## Sn₃HgSbP in P2₁/m
r2SCAN+rVV10 results
imaginary part of the dielectric constant due to interband transitions at 3 eV: 17
imaginary part of the dielectric constant due to interband transitions at 5 eV: 5.4

## Ga₂ZnAgBa in I-4m2
r2SCAN meta-GGA results
hyperbolic bandwidth: 0.00 eV
average interband contribution to Im(ε) in the 800–2500 nm range: 31

## InFe₂Hf in P4/mmm, on the lattice of TiFe2In
MS0 results
net spin moment: 0.81 Bohr magnetons per atom

## C₁₂H₈Ag₂FeN₈ in C2/c
r2SCAN+rVV10 results
electron effective mass along an axis tilted 20 degrees from [101]: 2.5 m₀
electron effective mass along the b axis: 20 m₀
electron effective mass along an axis tilted 15 degrees from [10−1]: 44 m₀

## SnAc₂S₅ in Pbam
r2SCAN meta-GGA results
per-atom electron population of the occupied S(3p) states: 4.6
occupied S 3p band center relative to the valence band maximum: -2.51 eV

## HgZn2S3 in Fdd2
r2SCAN shifted to the HSE06 gap results
calculated absorption onset energy minus bandgap: 0.03 eV
threshold energy for direct absorption of 10 per micrometer: 3.22 eV
589 nm absorption coefficient due to k-conserving transitions: 0.00 per μm
ideal solar cell efficiency for a 0.5 μm thick absorber with direct absorption only: 19.3 %

## Mo₂GaTlO₈ in P-3m1
r2SCAN meta-GGA results
mean Tl Bader volume: 28.1 Å3
mean Ga Bader volume: 6.7 Å3
mean Mo Bader volume: 11.5 Å3
mean O Bader volume: 17.2 Å3

## Mo₃Ti electrode on a-SiO₂
r2SCAN with HSE06 band edges results
remark: a learned potential made the glass; doubtful
ΦBp: 5.218 eV

## Mg6Ga5Al in Immm
r2SCAN meta-GGA results
ħω_p: 8.18 eV
rms Fermi velocity ⟨v_F²⟩^(1/2): 12.2 ×10⁵ m/s
ρ0 × λ: 9.54 ×10⁻¹⁶ Ω m²
minimum plasma energy ħω_p: 7.43 eV
max. plasma freq.: 8.69 eV
ρ × λ (best axis): 8.58 ×10⁻¹⁶ Ω m²

## SnTiTe₂ in R-3m
HSE06 hybrid DFT results
largest sphere-integrated Ti moment magnitude: 0.57 μB

## YbPdSb in F-43m
r2SCAN meta-GGA results
density of states at the Fermi level: 2.14 per eV per atom

## PtPdZr₄ in Cmmm
r2SCAN meta-GGA results
CIELAB lightness L*: 82
CIELAB a*: 1
CIE b*: 2
chroma (C*ab): 2